Simulation summary

YPt4B (P6/mmm, hexagonal) | PET-OMat-S (machine-learned potential) | conventional cell volume: 196.6 Å³ | number of atoms in the cell: 12
Ge2Ga2Bi2SeS (Pm, monoclinic) | r2SCAN+D3(BJ) | conventional cell volume: 218.4 Å³ | number of formula units Z: 1
CaYAuSn (F-43m, cubic) | r²SCAN | conventional cell volume (Z = 4): 405.9 Å³
C16H13BrO2 (Cc) | r2SCAN+rVV10 | conventional cell volume (128 atoms): 1215 Å³
CoAu3 (Pm-3m, cubic) | PET-OMat-S (machine-learned potential) (remark: not the ground state) | conventional cell volume (4 atoms): 66.16 Å³
Y7CoAl24O48 (C2, monoclinic) | r²SCAN | conventional cell volume: 1699 Å³ | number of atoms in the cell: 160
BaAg2SiTeS3 (Cm, monoclinic) | r2SCAN+rVV10 | conventional cell volume (Z = 2): 396.8 Å³
PSF3 (Pmn21) | HSE06+D3 (remark: doubtful: two programs disagree under rVV10) | conventional cell volume: 197.6 Å³ | number of formula units Z: 2
alpha-MnTe | PET-OMat-S (machine-learned potential) (remark: doubtful: it relaxed to a cell whose proportions differ from the given one's by over 8%) | conventional cell volume: 93.00 Å³ | number of formula units Z: 2
Sr4PtAu (P-1, triclinic) | HSE06 | conventional cell volume: 249.7 Å³ | number of formula units Z: 1
In3AlAs4 (Cm, monoclinic) | PBEsol | conventional cell volume: 427.4 Å³ | number of atoms in the cell: 16 | volume per atom: 26.71 Å³
rutile TiO2 (P42/mnm, tetragonal) | PBE | conventional cell volume: 64.20 Å³ | number of atoms in the cell: 6 | volume per atom: 10.70 Å³